Within DFT (r2SCAN), tetragonal Ti2CoNiRh2Al2 (space group P-4m2, #115) is found to have a Ti-3d N(E_F) per eV per Ti atom of 0.66, a Co-3d N(E_F) per eV per Co atom of 0.28, a Ni-3d N(E_F) per eV per Ni atom of 0.84, a Rh-4d N(E_F) per eV per Rh atom of 0.44 and an Al-3p N(E_F) per eV per Al atom of 0.30.
rhombohedral Ca3MgZn8 (space group R3m, #160) was studied in DFT (r2SCAN), where its Ca-3d N(E_F) per eV per Ca atom equals 0.62 and its Zn-3d N(E_F) per eV per Zn atom equals 0.008.
Within r²SCAN+rVV10, NbNiSe2 (space group P21/c) is found to have a Ni-3d N(E_F) per eV per Ni atom of 0.28, a Nb-4d N(E_F) per eV per Nb atom of 0.62 and a Se-4p N(E_F) per eV per Se atom of 0.099.
orthorhombic TmNiSn (space group Pnma, #62) was studied in DFT (r2SCAN), where its Tm-5d N(E_F) per eV per Tm atom equals 0.52, its Ni-3d N(E_F) per eV per Ni atom equals 0.46, its Sn-5s N(E_F) per eV per Sn atom equals 0.020 and its Sn-5p N(E_F) per eV per Sn atom equals 0.35.
orthorhombic CaSbS3 (space group Pnma, #62) was studied in DFT (r2SCAN), where its Ca-3d N(E_F) per eV per Ca atom equals 0.029, its Sb-5s N(E_F) per eV per Sb atom equals 0.22, its Sb-5p N(E_F) per eV per Sb atom equals 0.055 and its S-3p N(E_F) per eV per S atom equals 0.23.
Within DFT (r2SCAN), tetragonal CaMgIn2 (space group P4/mmm, #123) is found to have a Ca-3d N(E_F) per eV per Ca atom of 0.25, an In-5s N(E_F) per eV per In atom of 0.066 and an In-5p N(E_F) per eV per In atom of 0.36.
Y4Ru3Zn (space group P4/mmm) was studied in DFT (r2SCAN), where its Y-4d N(E_F) per eV per Y atom equals 0.41, its Ru-4d N(E_F) per eV per Ru atom equals 0.43 and its Zn-3d N(E_F) per eV per Zn atom equals 0.010.
Within DFT (r2SCAN), cubic Ti2CrNi (space group Fm-3m, #225) is found to have a Ti-3d N(E_F) per eV per Ti atom of 0.40, a Cr-3d N(E_F) per eV per Cr atom of 0.51 and a Ni-3d N(E_F) per eV per Ni atom of 0.45.